{"compound": "Rh2Si", "space_group": "Pnma", "method": "BLYP", "cell volume per atom [Å3/atom]": 14.3}
{"compound": "ordered ZrPtGe0.5Sn0.5", "space_group": "R3m", "method": "PET-OMAD-S (machine-learned potential)", "cell volume per atom [Å3/atom]": 20.2}
{"compound": "Ti3V3C2N4", "space_group": "P3m1", "method": "DFT (PBEsol)", "cell volume per atom [Å3/atom]": 9.0}
{"compound": "Br3CsKLi", "space_group": "Cmcm", "method": "r2SCAN+rVV10", "cell volume per atom [Å3/atom]": 35.0}
{"compound": "CdCu2SeSnTe3", "space_group": "Cm", "system": "uniaxial [010] strain of -1.5%", "method": "HISS", "cell volume per atom [Å3/atom]": 28.5}
{"compound": "Cu2O3Ta", "space_group": "P2/c", "method": "r2SCAN meta-GGA", "cell volume per atom [Å3/atom]": 13.1}
{"compound": "Al11Mg17Rh", "space_group": "Cm", "method": "r2SCAN meta-GGA", "cell volume per atom [Å3/atom]": 19.3}
{"compound": "MoO7Zr2", "space_group": "P2_1/c", "method": "r2SCAN meta-GGA", "cell volume per atom [Å3/atom]": 12.0}